## orthorhombic Cu$_3$O$_6$As (Cmc2$_1$, No. 36)
DFT (r2SCAN) results
electrons per atom (filled shells, O 2p): 5.0
band centre from the valence band top (filled shells, O 2p): -3.53 eV